Rb4CaF6 in R-3c by r²SCAN => Ca–F nearest-neighbor distance 2.25 angstrom, Rb–F nearest-neighbor distance 2.74 angstrom
ZnIn14Sn in P4/mmm by r²SCAN => Zn–In nearest-neighbor distance 3.19 angstrom, shortest In–In bond length 3.23 angstrom, In–Sn nearest-neighbor distance 3.28 angstrom